Calculated properties

formula & symmetry & functional & remark & magnetic moment [μB per formula unit] \\
\hline
hexagonal Ga1 Sn1 V2 & P$\bar{6}$m2 & r²SCAN & - & 0.59 \\
rhombohedral Ag1 Cs1 Te1 & R3m & r²SCAN+rVV10 & - & 0.00 \\
trigonal Be2 N2 Ti1 & P$\bar{3}$m1 & r²SCAN+rVV10 & - & 0.00 \\
Cs4Ag3F10 & I4/mmm & r²SCAN & - & 1.07 \\
hexagonal H1 S1 Sc1 & P$\bar{6}$m2 & r²SCAN+rVV10 & - & 0.00 \\
cubic Co5 Ni1 O8 & F$\bar{4}$3m & MS0 & another spin order may be lower & 19.91 \\
Cu$_2$MnAl Heusler alloy & Fm$\bar{3}$m & r²SCAN+D4 & - & 3.8 \\
rhombohedral Ca1 P2 Se6 Sn1 & R3 & r²SCAN & - & 0.00 \\
hexagonal N4 Ta3 Ti1 & P$\bar{6}$m2 & GGA-PBEsol & - & 0.00 \\
trigonal Re1 S2 Se2 Ta1 & P3m1 & PBE+D3(BJ) & - & 0.20 \\
TlSn2Se3 & Immm & r²SCAN+rVV10 & - & 0.00 \\
tetragonal O4 P1 Yb1 & I4$_1$/amd & optB86b-vdW & - & 1.00 \\
triclinic Bi1 Rb2 S3 Tl1 & P$\bar{1}$ & r²SCAN+rVV10 & - & 0.00 \\
hexagonal B1 Cs1 O4 Zr1 & P$\bar{6}$2m & r²SCAN & - & 0.00 \\
monoclinic Ca1 Co1 F5 & C2/c & PBE+U & - & 0.00 \\
tetragonal Ca1 Li1 O4 P1 & I$\bar{4}$ & r²SCAN+rVV10 & - & 0.00 \\
rhombohedral Ni6 Pd1 & R$\bar{3}$m & GGA-PBEsol & another spin order may be lower & 4.14 \\
cubic Co2 Mn1 Pb1 & Fm$\bar{3}$m & GGA-PBEsol & - & 5.08 \\
II-Ni$_4$Nb$_2$O$_9$ & - & r²SCAN+U & - & 0.00 \\
tetragonal Nd4 S3 Zn1 & I4/mmm & r²SCAN & 4f moments left out & 0.00 \\
hexagonal C2 Li1 S2 Ta1 Ti1 Zr1 & P6$_3$mc & r²SCAN & - & 0.00 \\
orthorhombic Mo3 Ta2 W1 & Amm2 & r²SCAN & - & 0.00 \\
LiSrP & P-6m2 & r²SCAN+rVV10 & - & 0.00 \\
tetragonal Ag1 F6 Ir1 & P4$_2$/mcm & GGA-PBE & - & 2.0 \\
tetragonal Co9 Si4 Y1 & I4/mcm & r²SCAN & the magnetic order is undecided & 10.06 \\
tetragonal Ca1 Ge1 Te2 & P4/mmm & r²SCAN+rVV10 & - & 0.00 \\
HfMoTe & P4/nmm & r²SCAN+rVV10 & - & 0.00 \\
orthorhombic Au1 Cs3 O1 & Pnma & r²SCAN & - & 0.00 \\
rhombohedral B1 Ga1 S3 & R$\bar{3}$c & r²SCAN & - & 0.00 \\
tetragonal As1 Sb1 U1 & P4/nmm & mBEEF & doubtful: the cells may be in different spin or electronic states, so their differences needn't come from the stated change; other calculations of this phase find no net moment & 1.71 \\
m-Ni$_4$B$_3$ & - & GGA-PBE & - & 0.00 \\
MgTi2O4 & I41/a & r²SCAN+U & - & 0.00 \\